Q: What does PBEsol, harmonic give for KLa2CuSeS3 (Cmcm) (element: K)?
A: The PBEsol rms displacement of K along one axis at 298 K is 0.170 Å.